{"formula": "BaHI3O9", "sg": "P21/c", "case": "interstitial H", "xc": "hybrid DFT (HSE06)", "(-1/+1) charge transition level above the VBM [eV]": 2.96, "(-1/+1) charge transition level below the CBM [eV]": 1.78}
{"formula": "AlLiSi2O6", "sg": "C2/c, no. 15", "case": "Si on the Al site", "xc": "DD-RSH-CAM", "(-1/+1) charge transition level above the VBM [eV]": 7.72, "(-1/+1) charge transition level below the CBM [eV]": 2.24}
{"formula": "Al2Cu2Te3S", "sg": "C2, no. 5", "case": "F substitutional on Te, site 2a: 0 0.73 0", "xc": "hybrid DFT (HSE06)", "(-1/+1) charge transition level above the VBM [eV]": 1.19, "(-1/+1) charge transition level below the CBM [eV]": 0.87}
{"formula": "Ca2HfZrO6", "sg": "P21/c", "case": "O vacancy, site 4e at 0.35 0.04 0.25", "xc": "DD-RSH-CAM", "remark": "further charges may be stable", "(+1/+2) charge transition level above the VBM [eV]": 4.49, "(+1/+2) charge transition level below the CBM [eV]": 2.76, "(0/+1) charge transition level above the VBM [eV]": 5.41, "(0/+1) charge transition level below the CBM [eV]": 1.84}